- iron(II) chromate [I-4]: r2SCAN unit cell volume 232.9 Å³, number of formula units Z 2
- NaMgAgF6 [P312]: SCAN unit cell volume (9 atoms) 115.2 Å³
- 4Hc-tantalum diselenide: r²SCAN+rVV10 unit cell volume 267.6 Å³, number of atoms in the cell 12, volume per atom 22.30 Å³
- WMoGe4 [C2/m]: PBEsol unit cell volume 178.5 Å³, number of formula units Z 2
- Nb2VGe6 [C222]: PBEsol unit cell volume 276.6 Å³, number of formula units Z 2
- ferrite (iron): MEAM (force field) unit cell volume (2 atoms) 23.48 Å³
- SrLa2ZnO5 [C2/m]: r2SCAN unit cell volume 1113 Å³, number of atoms in the cell 72
- Sc5Ga3N8 [P4mm]: r2SCAN unit cell volume 171.7 Å³, number of formula units Z 1, volume per atom 10.73 Å³
- LaZnHfAs3 [P21/m]: PET-OMat-S (machine-learned potential) unit cell volume (12 atoms) 277.6 Å³
- RuCoNi2 [F-43m]: PBE unit cell volume (Z = 4) 192.0 Å³
- BaCaSn [Pnma]: HSE06 unit cell volume (Z = 4) 460.2 Å³
- CaIn2Se4 [P-42m]: PBEsol unit cell volume 221.0 Å³, number of formula units Z 1